DFT results

## Cs₂SiTeS₂ (space group C2/m)
r²SCAN+rVV10 results
remark: has imaginary modes; without LO-TO splitting
highest-frequency Γ mode without LO–TO splitting: 576 cm⁻¹

## MoIr₂Al intermetallic (space group P4/mmm), at the lattice parameters of MoNi₂Al
MACE-MPA-0 (machine-learned potential) results
remark: without LO-TO splitting
highest-frequency Γ mode without LO–TO splitting: 464 cm⁻¹